compound	space group	method	result
Ga3Al3NAs5	Pm	PET-MAD-S 1.6 (machine-learned potential)	cell volume (Z = 1) 244.1 Å³
SnInAu	P2/m, #10	HSE	cell volume (Z = 2) 139.1 Å³
Nb2TiSc7N10	R-3m, #166	r²SCAN	cell volume (hexagonal axes) 653.4 Å³; number of formula units Z 3
Zn2KBS3Cl2	R32, #155	DFT-LDA	cell volume (hexagonal axes) 583.2 Å³; number of formula units Z 3; volume per atom 21.60 Å³
ZnBeTe2	Pmn21, #31	SevenNet-l3i5+D3(BJ) (machine-learned potential)	cell volume (Z = 2) 198.8 Å³
magnesite (MgCO3)	R-3c	GGA-PBEsol	cell volume (hexagonal axes) 278.5 Å³; number of formula units Z 6
AlNiRhRu	F-43m, #216	PET-OMat-S (machine-learned potential)	cell volume (16 atoms) 209.6 Å³
zinc-blende CdTe	-	PET-MAD-S 1.6+D3(BJ) (machine-learned potential)	cell volume (Z = 4) 276.1 Å³
Pb3Zn2S5	R3m	rVV10	cell volume (hexagonal axes) 757.9 Å³; number of formula units Z 3; volume per atom 25.26 Å³
Cu3AgSr4	Pmm2, #25	GGA-PBEsol	cell volume 223.2 Å³; number of formula units Z 1
NbTi6Gd9O28	R-3m, #166	r²SCAN	cell volume (hexagonal axes, Z = 3) 1641 Å³
AgBaAs	P63/mmc, #194	r²SCAN	cell volume (6 atoms) 166.9 Å³
GaAl3As3Sb	Amm2	HSE	cell volume 392.1 Å³; number of atoms in the cell 16
LaGeS	P4/nmm, #129	rMS-RPBEl	cell volume 146.0 Å³; number of formula units Z 2
Re2W2CN	P-6m2, #187	r²SCAN	cell volume 70.80 Å³; number of formula units Z 1
BiAsSb6Se12	Pm	MACE-MPA-0+D3(BJ) (machine-learned potential)	cell volume (20 atoms) 520.1 Å³